First-principles data

Calculations on YNiLiSi2 in I-4m2 with MACE-MPA-0 (machine-learned potential) yield a cell volume (10 atoms) of 159.9 Å³.
Calculations on PdPt5Si3 in No. 38 with PET-OMat-S (machine-learned potential) yield a cell volume (18 atoms) of 265.9 Å³ and a volume per atom of 14.77 Å³.
Calculations on ScAlB2N4 in Pm with PBEsol yield a cell volume of 68.06 Å³ and a number of formula units Z of 1.
Calculations on Ca2CrTaO6 in P21/c with r²SCAN+U yield a cell volume (20 atoms) of 229.6 Å³.
Calculations on TiWRhCu in P4mm with PBEsol yield a cell volume (4 atoms) of 56.46 Å³.
With PBE, we obtain for CaIBr in No. 11 a cell volume (6 atoms) of 260.8 Å³.
With r²SCAN, we obtain for GaNiPt2 in No. 123 a cell volume of 55.00 Å³ and a number of formula units Z of 1.
Calculations on VB3 in No. 12 with r²SCAN yield a cell volume of 123.4 Å³, a number of atoms in the cell of 16 and a volume per atom of 7.710 Å³.